DFT results

r2SCAN+U run on CrZrSbO6 in P42nm, no. 102 (remark: without LO-TO splitting) finished: highest phonon wavenumber at q = 0 (without LO–TO splitting) = 793 cm⁻¹